Simulation summary

## SnAu2In5Sb (No. 44)
DFT (PBEsol) results
unit cell volume (Z = 2): 466.2 Å³

## zircon-type VDyO4
r2SCAN meta-GGA results
unit cell volume (24 atoms): 318.0 Å³

## Sn8AgCs7I8O48 (No. 143)
r2SCANh results
unit cell volume: 1311 Å³
number of atoms in the cell: 72
volume per atom: 18.21 Å³

## rutile MoO2 (No. 136)
MS-PBEl results
unit cell volume: 69.66 Å³
number of atoms in the cell: 6

## tungstenite (WS2) (No. 194)
rev-vdW-DF2 results
unit cell volume: 107.7 Å³
number of atoms in the cell: 6

## Pb5SSe2Te2 (No. 160)
PET-OMat-S (machine-learned potential) results
unit cell volume (hexagonal axes, 30 atoms): 944.4 Å³

## ThBiEr2O4 (No. 123)
r2SCAN meta-GGA results
unit cell volume: 142.5 Å³
number of atoms in the cell: 8
volume per atom: 17.81 Å³

## GeBiSbTe4 (Cm)
r2SCAN+rVV10 results
unit cell volume: 908.1 Å³
number of formula units Z: 4
volume per atom: 32.43 Å³

## PuMg2Cs3Cl9 (No. 164)
r2SCAN+rVV10 results
unit cell volume: 424.6 Å³
number of atoms in the cell: 15

## SnZn3Eu2 (No. 26)
PBE+U results
unit cell volume (Z = 2): 298.8 Å³
volume per atom: 24.90 Å³

## TlYGeI6 (No. 149)
HSE06 hybrid DFT results
unit cell volume: 403.7 Å³
number of formula units Z: 1

## ZnPb15O16 (No. 8)
HSE06+D3 results
unit cell volume (64 atoms): 1176 Å³